GW (G₀W₀@HSE06) run on monoclinic Cu2HgGeSe3S [Cm] finished: spectral weight of the quasiparticle peak at the VBM = 0.73, quasi-particle pole strength at the conduction band bottom = 0.77
r2SCAN run on tetragonal Pd2Pt2SeS3 [P-4m2] finished: L* = 71, CIELAB red-green coordinate a* = 3, CIELAB yellow-blue coordinate b* = -2, chroma (C*ab) = 3